{"formula": "tin carbide (Sn3C5)", "sg": "P-43m", "xc": "PET-OMAD-S (machine-learned potential)", "unit cell volume [Å³]": 102.1, "number of formula units Z": 1}
{"formula": "InGa6N7", "sg": "R3m", "xc": "r2SCAN meta-GGA", "unit cell volume (hexagonal axes, Z = 3) [Å³]": 504.3}
{"formula": "B3 Hg1 Li1 O6", "sg": "P2_1/c", "xc": "HSE06 hybrid DFT", "unit cell volume (44 atoms) [Å³]": 515.2}
{"formula": "YPd4CuAl2", "sg": "R-3m", "xc": "r2SCAN meta-GGA", "unit cell volume (hexagonal axes, Z = 3) [Å³]": 390.5, "volume per atom [Å³]": 16.27}
{"formula": "Cu-Zn-Al compound Cu6ZnAl", "sg": "P-6m2", "xc": "rMS-RPBEl", "unit cell volume [Å³]": 96.53, "number of atoms in the cell": 8}
{"formula": "bismuth oxide (Bi4O7)", "sg": "P-1", "xc": "r2SCAN meta-GGA", "unit cell volume (22 atoms) [Å³]": 343.9, "volume per atom [Å³]": 15.63}
{"formula": "tetragonal SrTiO3", "sg": "I4/mcm", "xc": "DFT (PBE)", "unit cell volume [Å³]": 244.5, "number of formula units Z": 4}
{"formula": "CuIn4Sb4S", "sg": "R3m", "xc": "DFT (PBEsol)", "unit cell volume (hexagonal axes, 30 atoms) [Å³]": 923.9}
{"formula": "Nb2CS MAX phase", "sg": "P63/mmc", "xc": "r2SCAN+rVV10", "unit cell volume [Å³]": 109.7, "number of atoms in the cell": 8, "volume per atom [Å³]": 13.71}
{"formula": "vanadium molybdenum phosphide (VMoP2)", "sg": "P6_3/mmc", "xc": "PET-MAD-S 1.6 (machine-learned potential)", "unit cell volume [Å³]": 110.5, "number of atoms in the cell": 8}
{"formula": "NbOsB2", "sg": "Amm2", "xc": "r2SCAN meta-GGA", "unit cell volume [Å³]": 84.64, "number of formula units Z": 2}
{"formula": "Ge3N4", "sg": "I-43d", "xc": "DFT (PBE)", "unit cell volume (Z = 4) [Å³]": 329.2, "volume per atom [Å³]": 11.76}
{"formula": "manganese zinc arsenide (Mn2ZnAs2)", "sg": "P-3m1", "xc": "r2SCAN0", "unit cell volume (5 atoms) [Å³]": 102.0}
{"formula": "Tb3Ni4As4", "sg": "Immm", "xc": "r2SCAN meta-GGA", "unit cell volume (Z = 2) [Å³]": 376.0}
{"formula": "cesium vanadium phosphide (CsVP2)", "sg": "Fd-3m", "xc": "DFT (PBEsol)", "unit cell volume (32 atoms) [Å³]": 1019}
{"formula": "vanadium technetium oxide (VTc2O8)", "sg": "C2/m", "xc": "r2SCAN+rVV10", "unit cell volume (22 atoms) [Å³]": 319.2, "volume per atom [Å³]": 14.51}